DFT results

compound & symmetry & functional & conventional cell volume (Z = 4) [Å³] \\
\hline
Mg3Te2Se & Cc & HSE06 hybrid DFT & 745.9 \\